Simulation summary

r2SCAN+rVV10 gives a-B15.8Si14Ge6.1O64 (remark: a learned potential made the glass; the cells have voids) an average Born dynamical charge of boron of 2.23 e, an average Born dynamical charge of germanium of 3.17 e, an average Born dynamical charge of oxygen of -1.55 e and an average Born dynamical charge of silicon of 3.23 e.
r2SCAN+rVV10 gives a-Hf22.1Al13.5O64.4 (remark: a learned potential made the glass) an average Born dynamical charge of aluminum of 2.96 e, an average Born dynamical charge of hafnium of 4.86 e and an average Born dynamical charge of oxygen of -2.29 e.
r2SCAN+rVV10 gives a-Al16.2Mg10.7Hf7.1Si5.5O60.4 (remark: a learned potential made the glass) an average Born dynamical charge of aluminum of 2.75 e, an average Born dynamical charge of hafnium of 4.50 e, an average Born dynamical charge of magnesium of 2.08 e, an average Born dynamical charge of oxygen of -1.93 e and an average Born dynamical charge of silicon of 3.26 e.
r2SCAN+rVV10 gives a-(Hf0.53Si0.47)O2 (remark: a learned potential made the glass) an average Born dynamical charge of hafnium of 4.69 e, an average Born dynamical charge of oxygen of -2.05 e and an average Born dynamical charge of silicon of 3.46 e.
r2SCAN+rVV10 predicts that a-Si20.8Al11.8B3.2O64.2 (remark: a learned potential made the glass) has an average Born dynamical charge of aluminum of 2.68 e, an average Born dynamical charge of boron of 2.19 e, an average Born dynamical charge of oxygen of -1.64 e and an average Born dynamical charge of silicon of 3.21 e.
r2SCAN+rVV10 predicts that amorphous Sb43Ag7Se50 (remark: a learned potential made the glass) has an average Born dynamical charge of silver of 1.06 e, an average Born dynamical charge of antimony of 2.43 e and an average Born dynamical charge of selenium of -2.25 e.
r2SCAN+rVV10 gives amorphous P-doped SiO2 (21 cation % P) (remark: a learned potential made the glass) an average Born dynamical charge of oxygen of -1.59 e, an average Born dynamical charge of phosphorus of 3.40 e and an average Born dynamical charge of silicon of 3.31 e.
r2SCAN+rVV10 predicts that amorphous germanium-arsenic-tellurium (18 at.% Ge, 42 at.% As and 40 at.% Te) (remark: a learned potential made the glass) has an average Born dynamical charge of arsenic of 0.14 e, an average Born dynamical charge of germanium of 1.91 e and an average Born dynamical charge of tellurium of -1.03 e.
r2SCAN+rVV10 predicts that amorphous Mg-doped SiO2 (15 cation % Mg) (remark: a learned potential made the glass) has an average Born dynamical charge of magnesium of 1.96 e, an average Born dynamical charge of oxygen of -1.61 e and an average Born dynamical charge of silicon of 3.16 e.
r2SCAN+rVV10 predicts that amorphous germanium-antimony-tellurium-selenium (15 at.% Ge, 12 at.% Sb, 26 at.% Te and 47 at.% Se) (remark: a learned potential made the glass) has an average Born dynamical charge of germanium of 2.52 e, an average Born dynamical charge of antimony of 2.86 e, an average Born dynamical charge of selenium of -1.52 e and an average Born dynamical charge of tellurium of 0.04 e.
r2SCAN+rVV10 predicts that amorphous germanium-silicon-selenium (26 at.% Ge, 5 at.% Si and 69 at.% Se) (remark: a learned potential made the glass) has an average Born dynamical charge of germanium of 2.32 e, an average Born dynamical charge of selenium of -1.04 e and an average Born dynamical charge of silicon of 2.29 e.
r2SCAN+rVV10 gives a-Ta15.2Ti6.7Ge6.1Nb2.4O69.6 (remark: a learned potential made the glass) an average Born dynamical charge of germanium of 3.96 e, an average Born dynamical charge of niobium of 6.14 e, an average Born dynamical charge of oxygen of -2.35 e, an average Born dynamical charge of tantalum of 6.13 e and an average Born dynamical charge of titanium of 4.86 e.
r2SCAN+rVV10 predicts that a-IGZO (In:Zn:Ga = 60:27:13) (remark: a learned potential made the glass) has an average Born dynamical charge of gallium of 2.89 e, an average Born dynamical charge of indium of 3.21 e, an average Born dynamical charge of oxygen of -2.11 e and an average Born dynamical charge of zinc of 2.14 e.
r2SCAN+rVV10 predicts that amorphous Zn75Sn16Ge9 oxide (remark: a learned potential made the glass) has an average Born dynamical charge of germanium of 3.36 e, an average Born dynamical charge of oxygen of -2.02 e, an average Born dynamical charge of tin of 3.87 e and an average Born dynamical charge of zinc of 2.14 e.
r2SCAN+rVV10 gives amorphous In80Ga20 oxide (remark: a learned potential made the glass) an average Born dynamical charge of gallium of 2.98 e, an average Born dynamical charge of indium of 3.25 e and an average Born dynamical charge of oxygen of -2.14 e.
r2SCAN+rVV10 predicts that a-ITZO (Sn:Zn:In = 56:23:21) (remark: a learned potential made the glass) has an average Born dynamical charge of indium of 3.32 e, an average Born dynamical charge of oxygen of -2.07 e, an average Born dynamical charge of tin of 4.01 e and an average Born dynamical charge of zinc of 2.20 e.
r2SCAN+rVV10 gives a-IGTO (In:Sn:Ga = 39:39:22) (remark: a learned potential made the glass) an average Born dynamical charge of gallium of 3.05 e, an average Born dynamical charge of indium of 3.33 e, an average Born dynamical charge of oxygen of -2.09 e and an average Born dynamical charge of tin of 4.05 e.
r2SCAN+rVV10 predicts that a-Al14.2Sn13.1In10.1O62.6 (remark: a learned potential made the glass) has an average Born dynamical charge of aluminum of 2.89 e, an average Born dynamical charge of indium of 3.28 e, an average Born dynamical charge of oxygen of -2.01 e and an average Born dynamical charge of tin of 3.95 e.
r2SCAN+rVV10 predicts that a-Si34Zr5.1O26.2N34.7 (remark: a learned potential made the glass) has an average Born dynamical charge of nitrogen of -2.40 e, an average Born dynamical charge of oxygen of -2.04 e, an average Born dynamical charge of silicon of 3.32 e and an average Born dynamical charge of zirconium of 4.48 e.
r2SCAN+rVV10 predicts that amorphous Hf65Al20Si15 oxynitride with 50% N (remark: a learned potential made the glass) has an average Born dynamical charge of aluminum of 2.92 e, an average Born dynamical charge of hafnium of 4.75 e, an average Born dynamical charge of nitrogen of -2.97 e, an average Born dynamical charge of oxygen of -2.52 e and an average Born dynamical charge of silicon of 3.39 e.